orthorhombic YAcS3 in Pnma by DFT (r2SCAN) => crystallographic density Dx 5.57 g cm⁻³, ΔE vs. competing phases 21 meV atom⁻¹, cohesive energy (E_coh) 5.78 eV atom⁻¹
IrAlSi in F-43m by DFT (r2SCAN) => crystallographic density Dx 8.65 g cm⁻³, cohesive energy (E_coh) 5.80 eV atom⁻¹, N(EF) 0.51 per eV per atom
Li3Mn2O5 in C2/m by r2SCAN+U => crystallographic density Dx 4.05 g cm⁻³, ΔE vs. competing phases 31 meV atom⁻¹
Rb2Ni2(SeO3)3 in R3m by r2SCAN+U => crystallographic density Dx 4.65 g cm⁻³, ΔE vs. competing phases -6 meV atom⁻¹
cubic Ca3InN in Pm-3m by r2SCAN+rVV10 => crystallographic density Dx 3.50 g cm⁻³, ΔE vs. competing phases 50 meV atom⁻¹, cohesive energy (E_coh) 3.62 eV atom⁻¹, N(EF) 0.57 per eV per atom
orthorhombic ReO3 in Cmcm by DFT (r2SCAN) => crystallographic density Dx 7.75 g cm⁻³, ΔE vs. competing phases 192 meV atom⁻¹, N(EF) 0.25 per eV per atom [observed: ReO3 (cubic, Pm-3m): density 7.424 g/cm³ (293 K, X-ray density)]
triclinic Rb2TeI2Cl4 in P-1 by r2SCAN+rVV10 => crystallographic density Dx 3.72 g cm⁻³, cohesive energy (E_coh) 2.66 eV atom⁻¹
orthorhombic Rb2Te3 in Cmc2_1 by DFT (r2SCAN) => crystallographic density Dx 4.36 g cm⁻³, ΔE vs. competing phases -26 meV atom⁻¹, cohesive energy (E_coh) 2.54 eV atom⁻¹
LiNb2O4 in P-3m1 by DFT (r2SCAN) => crystallographic density Dx 5.58 g cm⁻³, ΔE vs. competing phases 153 meV atom⁻¹, cohesive energy (E_coh) 6.22 eV atom⁻¹, N(EF) 0.38 per eV per atom
orthorhombic CaLa3Ni2N2 in Amm2 by DFT (r2SCAN) => crystallographic density Dx 6.22 g cm⁻³, cohesive energy (E_coh) 4.92 eV atom⁻¹, N(EF) 0.463 per eV per atom
tetragonal LuPaO4 in I4_1/amd by DFT-PBEsol => crystallographic density Dx 10.55 g cm⁻³
triclinic Si2O3(OH)2·3H2O in P1 by r2SCAN+rVV10 => crystallographic density Dx 1.63 g cm⁻³, cohesive energy (E_coh) 4.54 eV atom⁻¹
tetragonal Bi2VO5 in I4mm by r2SCAN+rVV10 => crystallographic density Dx 8.26 g cm⁻³, cohesive energy (E_coh) 4.87 eV atom⁻¹
tetragonal Na2AuH3 in I-4m2 by DFT (r2SCAN) => crystallographic density Dx 4.81 g cm⁻³, cohesive energy (E_coh) 2.32 eV atom⁻¹
monoclinic Na4Cu2S3 in C2/m, spin polarization neglected by DFT (r2SCAN) => crystallographic density Dx 2.52 g cm⁻³, cohesive energy (E_coh) 3.23 eV atom⁻¹
trigonal Mg2Si in P31m by DFT-PBE => crystallographic density Dx 2.25 g cm⁻³, cohesive energy (E_coh) 2.52 eV atom⁻¹, N(EF) 0.32 per eV per atom [observed: Mg2Si (fluorite, Fm-3m): density 1.95 g/cm³ (calculated from lattice constant)]